Simulation summary

[the Bethe-Salpeter equation (on r²SCAN's bands)] HAsO2 (Pc): BSE binding energy of the lowest singlet exciton = 1.443 eV, E(first bright exciton) − E(S_1) = 0.000 meV, energy of the first non-dark singlet exciton relative to the lowest singlet = 0.000 meV, total oscillator strength density of the lowest-lying bright exciton = 4.69 per nm³, oscillator strength of the first bright exciton along its strongest polarization direction = 14.1 per nm³, singlet–triplet energy gap ΔE_ST = 927.3 meV